{"compound": "TaTlBr5Cl3", "space_group": "#1", "method": "r2SCAN+rVV10", "crystallographic density Dx [g/cc]": 5.08, "E_coh [eV/atom]": 3.25}
{"compound": "SrIrO4", "space_group": "P2/c", "method": "DFT-r2SCAN", "crystallographic density Dx [g/cc]": 6.75, "formation energy with respect to competing phases [meV atom⁻¹]": 40, "E_coh [eV/atom]": 4.97}
{"compound": "NaCl-type CeP", "method": "DFT-PBE", "crystallographic density Dx [g/cc]": 5.81, "formation energy with respect to competing phases [meV atom⁻¹]": -216, "E_coh [eV/atom]": 5.45, "Fermi-level density of states [per eV per atom]": 1.80, "experiment": "density 5.56 g/cm³ (X-ray)"}
{"compound": "K8SeO3", "space_group": "#221", "method": "PBE+D3(BJ)", "lowest ω_opt(Γ) (< 0 if imaginary) [cm^-1]": -41.55}